First-principles data

We ran r2SCAN+rVV10 on UZnBa2Se5 in Cmc2_1 and found that its absolute local spin moment on U including SOC is 1.84 Bohr magnetons.